Calculated properties

[r2SCAN+rVV10 shifted to the HSE06 gap] C8H12O3 in P-1: n(589 nm) at 38° from c = 1.54, refractive index at 589 nm for light polarized at 8° to a = 1.61, n(589 nm) at 41° from the b axis = 1.64
[r2SCAN+rVV10 shifted to the HSE06 gap] Rb7O2I3 in Cmmm: refractive index for 589 nm light polarised parallel to the a-axis = 1.81, index of refraction along b at a wavelength of 589 nm = 1.87, refractive index along the c axis at 589 nm = 1.80
[r2SCAN shifted to the HSE06 gap] NpPdLi2O6 in R3: refractive index perpendicular to the c axis at 589 nm = 2.71, refractive index along the c axis at 589 nm = 2.74
[r2SCAN shifted to the HSE06 gap] W4Ta3La7O30 in P-1: RI at 589 nm (⊥ ac plane) = 2.14, n(589 nm) at 13° from c = 2.15, refractive index for 589 nm light polarised parallel to the a-axis = 2.28
[r2SCAN shifted to the HSE06 gap] Ag5Au3S4 in P1: refractive index at 589 nm for light polarized at 42° to a = 3.39, n(589 nm) at 18° from c = 3.55, n(589 nm) at 42° from the b axis = 3.90
[r2SCAN+U shifted to the HSE06 gap] Ag2Co3F8 in C2/m: n(589 nm) at 38° from c = 1.60, refractive index at 589 nm for light polarized at 35° to a = 1.61, index of refraction along b at a wavelength of 589 nm = 1.64
[r2SCAN+rVV10 shifted to the HSE06 gap] AgSbP2S6 in P-1: n(589 nm) at 35° from the b axis = 2.76, n(589 nm) at 42° from c = 3.08, refractive index at 589 nm for light polarized at 20° to a = 3.15
[r2SCAN shifted to the HSE06 gap] Cd3PtO8B2 in C2/m: refractive index at 589 nm for light polarized at 29° to a = 2.04, n(589 nm) at 29° from c = 2.13, index of refraction along b at a wavelength of 589 nm = 2.15
[r2SCAN shifted to the HSE06 gap] Rb2ThF6 in P-62m: refractive index perpendicular to the c axis at 589 nm = 1.51, refractive index along the c axis at 589 nm = 1.52
[r2SCAN+rVV10 shifted to the HSE06 gap] KLa5C2Cl10 in P21/c: n(589 nm) at 56° from c = 2.13, refractive index at 589 nm for light polarized at 27° to a = 2.14, index of refraction along b at a wavelength of 589 nm = 2.49
[r2SCAN+U shifted to the HSE06 gap] VAlCe2O6 in P2_1/c: index of refraction along b at a wavelength of 589 nm = 2.10, n(589 nm) at 60° from c = 2.16, refractive index at 589 nm for light polarized at 25° to a = 2.17
[r2SCAN+rVV10 shifted to the HSE06 gap] C8H10N4 in P2_1/c: index of refraction along b at a wavelength of 589 nm = 1.76, refractive index at 589 nm for light polarized at 40° to a = 1.90, n(589 nm) at 50° from c = 2.14
[r2SCAN shifted to the HSE06 gap] Sn3PO4F3 in R3: refractive index perpendicular to the c axis at 589 nm = 1.89, refractive index along the c axis at 589 nm = 1.88
[r2SCAN shifted to the HSE06 gap] CdIn2TiO6 in R3: refractive index perpendicular to the c axis at 589 nm = 2.22, refractive index along the c axis at 589 nm = 2.13
[r2SCAN+rVV10 shifted to the HSE06 gap] C12H10Cl2NNaO5 in P-1: n(589 nm) at 43° from the b axis = 1.55, refractive index at 589 nm for light polarized at 42° to a = 1.91, n(589 nm) at 3° from c = 2.25
[r2SCAN shifted to the HSE06 gap] Hg2VO3(PO4) in Cm: refractive index at 589 nm for light polarized at 27° to a = 2.02, index of refraction along b at a wavelength of 589 nm = 2.15, n(589 nm) at 40° from c = 2.16
[r2SCAN+rVV10 shifted to the HSE06 gap] PaTlK2S4 in P2/m: refractive index at 589 nm for light polarized almost perpendicular to the bc plane = 2.24, index of refraction along b at a wavelength of 589 nm = 2.47, n(589 nm) at 10° from c = 2.66
[r2SCAN+rVV10 shifted to the HSE06 gap] Rb3Pm2ScTe6 in C2/m: refractive index n for 589 nm light polarised normal to (001) = 2.65, index of refraction along b at a wavelength of 589 nm = 3.04, refractive index for 589 nm light polarised parallel to the a-axis = 3.05
[r2SCAN+rVV10 shifted to the HSE06 gap] TaRbCl6 in C2/c: refractive index n for 589 nm light polarised normal to (001) = 2.01, index of refraction along b at a wavelength of 589 nm = 2.02, refractive index for 589 nm light polarised parallel to the a-axis = 2.03
[PBEsol] Ta2O5 in Pnma (remark: doubtful: two programs disagree under PBEsol): index of refraction at 589 nm = 2.263, index of refraction at 193 nm = 1.982, imaginary part of the refractive index at 193 nm = 1.081 [expt.: Ta2O5 (phase not stated): refractive index 2.24 (single crystal, at 514.5 nm)]
[r2SCAN+rVV10 shifted to the HSE06 gap] IrCsHBr6 in P1: refractive index at 589 nm for light polarized at 27° to a = 1.14, n(589 nm) at 15° from c = 1.82, n(589 nm) at 16° from the b axis = 1.90
[r2SCAN+U+rVV10 shifted to the HSE06 gap] CrF5 in Pbcm: refractive index for 589 nm light polarised parallel to the a-axis = 1.89, index of refraction along b at a wavelength of 589 nm = 1.79, refractive index along the c axis at 589 nm = 1.74
[r2SCAN+U shifted to the HSE06 gap] RuMnBa2O6 in C2/m: index of refraction along b at a wavelength of 589 nm = 2.40, refractive index for 589 nm light polarised parallel to the a-axis = 2.60, refractive index n for 589 nm light polarised normal to (001) = 3.05
[r2SCAN shifted to the HSE06 gap] ZrPuF7 in P2_1: refractive index at 589 nm for light polarized at 27° to a = 1.50, index of refraction along b at a wavelength of 589 nm = 1.51, n(589 nm) at 39° from c = 1.51
[r2SCAN shifted to the HSE06 gap] gallium(III) sulfide in Imm2: refractive index for 589 nm light polarised parallel to the a-axis = 2.41, index of refraction along b at a wavelength of 589 nm = 2.46, refractive index along the c axis at 589 nm = 2.47
[r2SCAN+rVV10 shifted to the HSE06 gap] NdBaLiS3 in Pnma: refractive index for 589 nm light polarised parallel to the a-axis = 2.38, index of refraction along b at a wavelength of 589 nm = 2.43, refractive index along the c axis at 589 nm = 2.34
[r2SCAN+rVV10 shifted to the HSE06 gap] C8H12O2 in P21: n(589 nm) at 25° from c = 1.57, index of refraction along b at a wavelength of 589 nm = 1.65, refractive index at 589 nm for light polarized at 37° to a = 1.84
[r2SCAN+rVV10 shifted to the HSE06 gap] (H3O)CF3SO3 in P21/c: refractive index n at 589 nm for polarisation normal to (100) = 1.46, index of refraction along b at a wavelength of 589 nm = 1.51, refractive index along the c axis at 589 nm = 1.52
[r2SCAN+rVV10 shifted to the HSE06 gap] Rb3OF in C2/c: index of refraction along b at a wavelength of 589 nm = 1.76, n(589 nm) at 15° from c = 1.90, refractive index at 589 nm for light polarized at 23° to a = 2.06
[r2SCAN+rVV10 shifted to the HSE06 gap] CsGeIBr2 in P4/mmm: refractive index perpendicular to the c axis at 589 nm = 2.98, refractive index along the c axis at 589 nm = 3.42
[r2SCAN+U shifted to the HSE06 gap] Zn2WMoO6 in P21/c: principal refractive index at 589 nm (axis nearly normal to the ab plane) = 2.41, refractive index at 589 nm for light polarized at 7° to a = 3.08, index of refraction along b at a wavelength of 589 nm = 3.12
[r2SCAN+rVV10 shifted to the HSE06 gap] BaWS4 in I41/a: refractive index perpendicular to the c axis at 589 nm = 2.81, refractive index along the c axis at 589 nm = 2.84